First-principles data

| Formula | Space group | Case | Theory | Remark | Result |
|---|---|---|---|---|---|
| Ba4CaMn2MoO12 | R3m | - | r2SCAN+U shifted to the HSE06 gap | - | long-wavelength limit of the optical refractive index n∞ 2.13; optical permittivity ε_opt 4.53; refractive index at 589 nm 2.21; long-wavelength refractive-index anisotropy 0.068; birefringence at a wavelength of 589 nm 0.089; Vd 19 |
| Ti2Co2Cu | Immm | - | vdW-DF3-opt1 | - | electronic DOS in a window of about ±0.2 eV centered on the Fermi energy 1.033 states/eV per atom |
| K2Fe2CrSe4 | C2/m | - | r2SCAN shifted to the HSE06 gap | - | theoretical absorption onset energy minus bandgap 0.00 eV; 589 nm absorption coefficient due to k-conserving transitions 18 per μm; ideal solar cell efficiency η (thickness L = 0.5 μm, direct absorption) 31.7 % |
| Sc2SnN3 | Immm | - | r²SCAN | - | formation energy -1.2 eV/atom |
| pavonite (AgBi3S5) | - | (11-1)-oriented surface, S-terminated, with BiS beneath | r²SCAN | - | isotropic surface stress f (tensile positive) 0.3 N/m |
| BiSb3Te6 | P2_1/m | - | r2SCAN+rVV10 | - | elastic constant C11 44.8 GPa; elastic constant C12 19.6 GPa; elastic constant C13 23.2 GPa; elastic constant C22 61.8 GPa; elastic constant C23 12.4 GPa; elastic constant C33 25.7 GPa |
| SiPd2 | I4/mmm | - | WC | - | electronic DOS in a window of about ±0.4 eV centered on the Fermi energy 0.341 states/eV per atom |
| R-3m PtTe(0001) on P-3m1 ZrS2(0001) | - | - | r2SCAN+rVV10 | this method failed a lab check: work of separation | W_sep 0.33 J m-2 |
| Ag2ZnSiTe4 | I-42m | - | r2SCAN+rVV10 | - | F_vib including zero-point energy at 50 K 22 meV atom⁻¹; F_vib including zero-point energy at 100 K 15 meV atom⁻¹; F_vib including zero-point energy at 200 K -14 meV atom⁻¹; F_vib including zero-point energy at 298 K -53 meV atom⁻¹; F_vib including zero-point energy at 600 K -219 meV atom⁻¹; F_vib including zero-point energy at 1000 K -498 meV atom⁻¹ |
| Na3MnTi2Se6 | P-1 | - | r²SCAN | - | formation energy -1.3 eV/atom |
| amorphous LaAlO (atomic ratio La:Al:O = 20:20:60) | - | Al-site Nb (Nb_Al), averaged over sites | HSE06 | this method missed its lab check; a learned potential made the glass | vertical charge transition level above the VBM, charge -1 to 0 3.49 eV; vertical (Franck–Condon) -1 → 0 transition level below the CBM 1.79 eV |
| Cu12Sb3AsS16 | Amm2 | - | r²SCAN | - | average Bader volume per Cu atom 13.5 Å^3; average Bader volume per Sb atom 20.1 Å^3; average Bader volume per As atom 16.4 Å^3; average Bader volume per S atom 23.2 Å^3 |
| MgSbSe2Br | C2/m | - | r2SCAN+rVV10 | - | electron occupation of the 5s subshell per antimony atom 1.9; band center ε_5s − E_VBM of occupied Sb states -8.05 eV; electron occupation of the 5p subshell per antimony atom 2.4; electron occupation of the 4p subshell per selenium atom 4.7; band center ε_4p − E_VBM of occupied Se states -2.34 eV; electron occupation of the 4p subshell per bromine atom 5.7 |
| amorphous silicon aluminum yttrium oxide (Al/(Si+Al+Y) = 0.31, Y/(Si+Al+Y) = 0.07) | - | - | HSE06 | a learned potential made the glass | theoretical Eg including tail states 5.865 eV |
| TlBr(110) with an AgInS2(110) overlayer | - | - | r2SCAN+rVV10 | - | W_sep 0.52 J m-2; shortest film–substrate distance 2.69 Å; interface dipole 0.92 eV |
| Ba2MgP2 | Ibam | - | r2SCAN+rVV10 | - | EFG Vzz (Ba) -7.55 ×10²¹ V/m²; (Vxx − Vyy)/Vzz at the Ba site 0.14; Ba NQCC (absolute value) 43.1 MHz; max. NQR freq. (Ba) 21.6 MHz; EFG Vzz (Mg) -0.44 ×10²¹ V/m²; (Vxx − Vyy)/Vzz at the Mg site 0.99 |
| MgNiNpO6 | C2/c | 237Np Mössbauer spectroscopy | r²SCAN | - | isomeric shift of Np referred to NpAl2 -82 mm/s |
| Sc3Ga | Immm | - | r²SCAN | - | average Ga Bader charge -2.22 e |
| Li5URh6 | Cmmm | - | r²SCAN | - | density of states at the Fermi energy including spin-orbit interaction 0.48 per eV per atom |
| SrLa2S2F4 | I4/mmm | Sr-site Y (Y_Sr) | r2SCAN with HSE06 band edges | further charges may be stable | donor level (0/+) above Ev 2.70 eV; donor level (0/+) below Ec 0.04 eV |
| CaCo2Si2(100) surface | I4/mmm | 7.7 Å slab | PET-OMat-S (machine-learned potential) | - | surface energy γ 1.7 J m-2 |
| Sc2TiPd | P4/mmm | - | LDA | - | electronic DOS in a window of about ±0.2 eV centered on the Fermi energy 1.142 states/eV per atom; ⟨vF⟩ 2.668 10⁵ m/s |
| C16H16ClNO3 | P2_1 | - | r2SCAN+rVV10 | - | Cl NQCC (absolute value) 68.0 MHz; max. NQR freq. (Cl) 34.1 MHz |
| La2GaSi2 | C2/m | - | r²SCAN | - | average La Bader charge 1.37 e; average Ga Bader charge -0.55 e; average Si Bader charge -1.09 e |